Calculated properties

| Crystal | Symmetry | System | Theory | Remark | Substitution energy [eV] |
|---|---|---|---|---|---|
| Nb4ZnSnC2 | P-6m2 | Cu atom occupying a Zn lattice site, site fraction 1/4 | PET-OMat-S (machine-learned potential) | - | 0.5 |
| TiWCN | P3 | vanadium atom occupying a Ti lattice site (site 3 of 3), site fraction 1/9 | DFT-PBEsol | - | 0.5 |
| K2TeBr6 | P21/c | S substituting for Br (site 2 of 3), 1 in 24 | DFT-PBEsol | - | 2.2 |
| Ag2Ga2S3Te | C2 | Pb substituting for Ga, 1 in 8 | r2SCAN+rVV10 | doubtful: it includes the strain energy of another functional's geometry | 1.7 |